{"formula": "chromium pentafluoride", "sg": "Pbcm", "xc": "r²SCAN+U+rVV10", "mass density [g/cm³]": 3.16, "ΔE vs. competing phases [meV/atom]": -29}
{"formula": "amorphous Ta2O5-Ga2O3-Bi2O3 (26 mol% Ga2O3 and 5 mol% Bi2O3, balance Ta2O5)", "xc": "r²SCAN+rVV10", "remark": "a learned potential made the glass", "ρ [g/cm³]": 7.155, "Young's modulus [GPa]": 89.698, "mean number of nearest neighbours around a cation": 5.380, "mean bond length [angstrom]": 1.973, "E_form [eV/atom]": -2.739}
{"formula": "S2SeZn3", "sg": "Cc", "case": "Se_S center, Wyckoff position 4a at (0.39, 0.25, 0.63), chemical potentials most favourable to the defect", "xc": "r²SCAN with HSE06 band edges", "defect formation energy E^f for a mid-gap Fermi level [eV]": -0.01}
{"formula": "Cl7MoOSe", "sg": "P-1", "xc": "r²SCAN+U+rVV10", "spacing between the uppermost valence band and the next one of like spin [eV]": 0.48}
{"formula": "ordered In0.75Ga0.25Sn", "sg": "Cmmm", "xc": "r2SCAN", "a [angstrom]": 4.199, "lattice constant b [angstrom]": 4.813, "unit-cell edge length c [angstrom]": 20.57, "mass density [g/cm³]": 7.104, "mean nearest-neighbour distance [angstrom]": 3.152}
{"formula": "sarcopside-type nickel phosphate", "xc": "r²SCAN+U", "magnetic polarization J [T]": 0.17}
{"formula": "ordered Mg0.5Hg0.5S", "sg": "P3m1", "case": "V_Mg center", "xc": "r²SCAN with HSE06 band edges", "remark": "further charges may be stable", "E(2+/−) - E_VBM [eV]": 0.76, "E_CBM - E(2+/−) [eV]": 0.96, "E(−/2−) - E_VBM [eV]": 0.81, "E_CBM - E(−/2−) [eV]": 0.92}
{"formula": "YCl3·6H2O", "sg": "P2/c", "xc": "r²SCAN+rVV10", "bulk/shear modulus ratio": 2.44, "speed of longitudinal sound waves [km/s]": 4.48, "transverse speed of sound [km/s]": 2.31, "average speed of sound [km/s]": 2.58, "θ_Debye [K]": 349, "minimum lattice thermal conductivity κ_min [W m⁻¹ K⁻¹]": 1.0}
{"formula": "YAgZn", "sg": "C2/m", "xc": "r2SCAN", "ε2^inter(0.5 eV)": 86, "ε2^inter(0.75 eV)": 60, "ε2^inter(1 eV)": 39, "ε2^inter(1.25 eV)": 26, "ε2^inter(1.5 eV)": 17, "ε2^inter(2 eV)": 10}
{"formula": "Ta6Mo5Mn", "sg": "Immm", "xc": "r2SCAN", "average Bader volume of Ta [Å^3]": 15.7, "average Bader volume of Mo [Å^3]": 17.8, "average Bader volume of Mn [Å^3]": 14.5}
{"formula": "AuGe3Sr2", "sg": "Fmmm", "case": "neutral V_Sr center (next to 4 Au and 8 Ge), 24-atom cell, chemical potentials of the pure elements", "xc": "optB88-vdW", "remark": "doubtful: it includes the strain energy of another functional's geometry", "formation enthalpy [eV]": 3.08}
{"formula": "NbO3Sr", "sg": "R-3c", "xc": "r2SCAN", "principal EFG component Vzz at the Sr site [×10²¹ V/m²]": 1.35, "strontium electric field gradient (EFG) asymmetry parameter": 0.00, "Sr quadrupolar coupling constant CQ (absolute value) [MHz]": 9.92, "max. NQR freq. (Sr) [MHz]": 1.65, "principal EFG component Vzz at the Nb site [×10²¹ V/m²]": 0.35, "niobium electric field gradient (EFG) asymmetry parameter": 0.00}
{"formula": "AmBrCl2", "sg": "Pm", "xc": "r²SCAN+rVV10", "energy above hull (E_hull) [meV/atom]": 5, "E_coh [eV/atom]": 3.89, "mass density [g/cm³]": 6.27, "formation enthalpy with spin-orbit coupling [eV/atom]": -2.233}
{"formula": "CeMo2O8Tl", "sg": "P-3m1", "xc": "r²SCAN+U", "E_f [eV/atom]": -2.30}
{"formula": "WO3", "sg": "Pm-3m", "case": "at 5 GPa", "xc": "GLLB-SC", "remark": "doubtful", "reciprocal of the direction-averaged inverse hole effective mass [mₑ]": 0.951}
{"formula": "Na2Ni2O6Te", "sg": "C2/m", "xc": "r²SCAN+U", "effective mass of electrons [mₑ]": 0.49}
{"formula": "CaGaN", "sg": "P4/nmm", "case": "neutral V_N center, N-rich limit", "xc": "r2SCAN", "ΔEf without atomic relaxation [eV]": 1.89}
{"formula": "La2HAsO", "sg": "I-4m2", "xc": "r2SCAN", "energy above hull (E_hull) [meV/atom]": 52, "E_coh [eV/atom]": 5.31, "mass density [g/cm³]": 6.31}
{"formula": "plutonium disilicide", "sg": "P6/mmm", "xc": "r2SCAN", "net magnetization [μB/atom]": 0.00}
{"formula": "arsenic pentasulfide", "sg": "Fdd2", "xc": "evGW0", "computed electronic band gap [eV]": 3.87, "expt.": "As2S5 (amorphous): optical gap = 2.2 eV (optical absorption edge)"}
{"formula": "amorphous Ge32Sb8Te60", "xc": "r²SCAN+D3", "remark": "a learned potential made the glass", "E_form [eV/atom]": 0.029}
{"formula": "MnRhTiO6", "sg": "P-31c", "xc": "r²SCAN+U", "density of states at the Fermi level [per eV per atom]": 0.16}
{"formula": "CaAu2Al2", "sg": "I4/mmm", "xc": "r2SCAN", "L*": 84, "a* (CIELAB colour)": 7, "colour coordinate b*": 3, "CIELAB chroma": 8}
{"formula": "Al3Cu2", "sg": "P-3m1", "case": "shear strain of +1.2% between the [11-20] and [0001] directions", "xc": "EAM (force field)", "lowest q = 0 optical phonon frequency ν_opt (minus sign if imaginary) [cm-1]": 177.4}
{"formula": "Fe3Si2O8", "sg": "P21/c", "case": "at 600 K", "xc": "r²SCAN+U", "lattice thermal conductivity along the a axis [W m⁻¹ K⁻¹]": 3.6, "κph ∥ b [W m⁻¹ K⁻¹]": 4.0, "κph ∥ c [W m⁻¹ K⁻¹]": 3.5}
{"formula": "Ba2Pt4AgAs3", "sg": "P-4m2", "xc": "r2SCAN", "real part of the dielectric function at 633 nm": 2.9, "imaginary part of the dielectric constant at a wavelength of 633 nm": 15}
{"formula": "Ca3HfO7Ti", "sg": "I4mm", "case": "at a pressure of 12 GPa", "xc": "SevenNet-l3i5 (machine-learned potential)", "volume [A^3/atom]": 12.4}
{"formula": "Hf2Pt3Rh3", "sg": "Pmmm", "xc": "r2SCAN", "C11 [GPa]": 381, "C12 [GPa]": 184, "C13 [GPa]": 182, "C22 [GPa]": 382, "C23 [GPa]": 182, "C33 [GPa]": 378}
{"formula": "PZT 20/80", "sg": "Cmm2", "case": "Bi_Pb center, 4e site (0, 0.2, -0.01)", "xc": "r²SCAN with HSE06 band edges", "remark": "further charges may be stable", "number of unpaired electrons per defect of charge +1": 0.00, "number of unpaired electrons per defect of charge 0": 1}
{"formula": "CrPt6Ti", "sg": "P4/mmm", "xc": "r2SCAN", "unscreened Drude plasma energy [eV]": 3.98, "minimum unscreened ħω_p over polarizations [eV]": 3.72, "Q_LSP (−ε′/ε″) at 633 nm": 0.03, "solar absorptance at zero transmittance [%]": 36, "daylight transmission at 10 nm thickness [%]": 12, "spectral width of the indefinite-permittivity range [eV]": 0.00}
{"formula": "cubic double perovskite barium zinc tungstate", "xc": "r2SCAN", "energy above hull (E_hull) [meV/atom]": 0.0, "E_coh [eV/atom]": 5.76, "mass density [g/cm³]": 7.67, "formation enthalpy with spin-orbit coupling [eV/atom]": -2.699}
{"formula": "CoMnP4O12", "sg": "C2/c", "xc": "HSE06", "maximum magnitude of the atomic-sphere moment μ(Mn) [μB]": 4.23, "maximum magnitude of the atomic-sphere moment μ(Co) [μB]": 2.65}